Calculated properties

1. Ba$_{2}$Sb$_{2}$S$_{5}$ in Pca2$_{1}$, No. 29: r²SCAN+rVV10 conventional cell volume (Z = 8) 2057 Å³, volume per atom 28.57 Å³
2. RhNbAs in Pnma, No. 62: PET-MAD-S 1.6 (machine-learned potential) unit cell volume (Z = 4) 184.6 Å³
3. Co$_{2}$TiGe in P4/mmm, No. 123: DFT-r2SCAN volume of the unit cell (Z = 1) 49.23 Å³
4. Zn$_{2}$MgO$_{3}$ in P3m1, No. 156: MACE-MPA-0 (machine-learned potential) unit cell volume 74.12 Å³, number of formula units Z 1
5. MoSiGe in P3212: MACE-MPA-0 (machine-learned potential) volume of the unit cell (9 atoms) 129.5 Å³
6. Li3Zn in Fm-3m: DFT (LDA) volume of the conventional unit cell 237.6 Å³, number of atoms in the cell 16
7. CeNaP$_{2}$Se$_{6}$ in P2$_{1}$/c, No. 14: DFT (LDA) unit cell volume (40 atoms) 944.4 Å³, volume per atom 23.61 Å³
8. Ca$_{2}$SrF$_{6}$ in P-3m1, No. 164: r²SCAN0 volume of the conventional unit cell (Z = 1) 127.4 Å³, volume per atom 14.16 Å³
9. NbZr$_{4}$C$_{5}$ in I4/mmm, No. 139: DFT-r2SCAN unit cell volume (20 atoms) 253.4 Å³
10. Sc4SnBiTe2 in P2/m: MACE-MPA-0 (machine-learned potential) unit-cell volume (8 atoms) 209.6 Å³
11. MoB$_{2}$O$_{6}$ in P-1, No. 2: DFT-r2SCAN unit-cell volume 263.5 Å³, number of atoms in the cell 18, volume per atom 14.64 Å³
12. AgFeSc$_{2}$ in P4/mmm, No. 123: PET-OMat-S (machine-learned potential) volume of the unit cell 71.23 Å³, number of atoms in the cell 4
13. FeCuAsO$_{6}$ in C2/c, No. 15: r²SCAN+U cell volume (Z = 4) 352.8 Å³
14. PtKSb in P6$_{3}$/mmc, No. 194: r²SCAN+rVV10 conventional cell volume 176.9 Å³, number of formula units Z 2
15. BeZnTe2 in Pmc21: DFT-PBEsol cell volume V 199.1 Å³, number of atoms in the cell 8
16. InAlHgS$_{2}$Te$_{2}$ in C2, No. 5: PET-OMAD-S (machine-learned potential) cell volume V 399.8 Å³, number of atoms in the cell 14
17. Mg2BrI3 in Pm: rVV10 cell volume V (6 atoms) 197.5 Å³, volume per atom 32.91 Å³
18. MoNaSe$_{2}$ in P-1, No. 2: HSEsol volume of the conventional unit cell (Z = 4) 304.8 Å³, volume per atom 19.05 Å³
19. Mg$_{4}$CdSSe$_{4}$ in Imm2, No. 44: PBEsol+D3 volume of the unit cell 510.7 Å³, number of atoms in the cell 20
20. CuFeRh4O8 in F-43m: r²SCAN+U unit cell volume 620.5 Å³, number of formula units Z 4
21. GaAl$_{4}$N$_{3}$O$_{3}$ in Pmm2, No. 25: DFT-HSE06 volume of the conventional unit cell (Z = 1) 126.8 Å³
22. Bi$_{3}$Mg$_{4}$K in R-3m, No. 166: r²SCAN+D3(BJ) unit-cell volume (hexagonal axes) 752.2 Å³, number of atoms in the cell 24
23. Al$_{4}$P$_{3}$Sb in Cm, No. 8: DFT-r2SCAN unit cell volume (16 atoms) 360.2 Å³
24. Zn$_{2}$SSe in R-3m, No. 166: PBE+D3(BJ) cell volume V (hexagonal axes) 205.9 Å³, number of formula units Z 3